First-principles data

* Hf4GaS8 (F-43m): BLYP unit-cell volume (52 atoms) 1282 Å³
* La2NiSb2 (P63/mmc): DFT-PBEsol unit cell volume 270.1 Å³, number of formula units Z 2